Computed values

According to r2SCAN+U, Co2BiBP2O10 in #11 has a magnitude of the Co spin magnetic moment with spin-orbit coupling of 2.63 μ_B.